Calculated properties

Calculations on monoclinic AuBaO2 in C2/m with DFT-PBEsol yield a formation energy of -1.52 eV per atom.

Calculations on orthorhombic ZnAg2KF5 in Immm with r²SCAN shifted to the HSE06 gap yield a refractive index at long wavelengths of 1.60, an electronic permittivity of 2.56, a refractive index at 589 nm of 1.62, a birefringence at long wavelengths of 0.014, a birefringence at 589 nm of 0.015 and a Abbe number of 48.

With MACE-MPA-0 (machine-learned potential), we obtain for tetragonal Fe2YGeSi in I4mm (under biaxial strain of -0.75% in the (001) plane) a volume of 15.3 Å³ per atom.

With PBEsol+DMFT, we obtain for Y substituting for Sc in monoclinic Cu2ScO4 in C2/c (1 out of 4) a largest lasting moment of a d shell in the paramagnet of 0.647 μB and a largest instantaneous moment of a d shell of 0.896 μB.

With DFT (r2SCAN), we obtain for trigonal IrFeBiO6 in P-31c a nearest neighbours (Ir–O) of 1.96 Å, a nearest neighbours (Fe–O) of 2.07 Å and a nearest neighbours (Bi–O) of 2.19 Å.

With DFT (r2SCAN), we obtain for orthorhombic TaInBa4O8 in Cmmm (at a temperature of 600 K) a lattice thermal conductivity (a) of 2.0 W/(m K), a lattice thermal conductivity (b) of 1.5 W/(m K) and a lattice thermal conductivity (c) of 1.8 W/(m K).

With DFT (r2SCAN), we obtain for rock-salt lutetium monobismuthide a volume of 29.9 Å³ per atom.

Calculations on a Zn vacancy in monoclinic ZnBa2Si2O7 in C2/c with DD-RSH-CAM yield a transition level above valence band (-1/-2) of 3.40 eV and a transition level below conduction band (-1/-2) of 4.68 eV.